Simulation summary

DFT-r2SCAN gives SrNiRuB2 (I-4m2) a conventional cell volume of 150.5 Å³ and a number of formula units Z of 2. PET-MAD-S 1.6 (machine-learned potential) predicts that TiN (P6₃/mmc) has a unit cell volume (4 atoms) of 39.52 Å³. BEEF-vdW gives Ni2MnGa (Fm-3m) a unit cell volume of 200.2 Å³ and a number of formula units Z of 4. DFT-PBEsol gives Ba₂Sr₂As₂O (I4/mmm) a cell volume of 402.0 Å³ and a number of atoms in the cell of 14. AM05 predicts that CaAuZn₂Ge (I4mm) has a conventional cell volume of 189.4 Å³, a number of formula units Z of 2 and a volume per atom of 18.94 Å³. MACE-MPA-0 (machine-learned potential) predicts that TlNO₃ (R3m) (remark: doubtful: it relaxed to a cell whose proportions differ from the given one's by over 8%) has a volume of the unit cell (hexagonal axes, Z = 3) of 285.3 Å³ and a volume per atom of 19.02 Å³. DFT-PBE gives YAl2InN4 (Pmm2) a unit cell volume of 90.10 Å³ and a number of formula units Z of 1. PET-OMat-S (machine-learned potential) predicts that WSiC2 (Cm) has a cell volume V of 282.5 Å³ and a number of atoms in the cell of 24. DFT-r2SCAN predicts that ZrPt (Cmcm) has a cell volume of 153.1 Å³ and a number of atoms in the cell of 8. HISS predicts that Ga₅N₄As (Imm2) has a cell volume (Z = 2) of 257.4 Å³ and a volume per atom of 12.87 Å³. vdW-DF2 predicts that Na₂CuSnCl₆ (R3) has a cell volume (hexagonal axes, 30 atoms) of 768.0 Å³. PET-OMat-S (machine-learned potential) gives BeHgS₂ (Pmn2₁) a cell volume V (8 atoms) of 157.4 Å³.